First-principles data

At the r2SCAN+rVV10 level, vanadium(110) on a gadolinium oxide (110) substrate, lattice match 2 (remark: this method failed a lab check: work of separation) shows an interface separation energy of 1.77 J/m^2.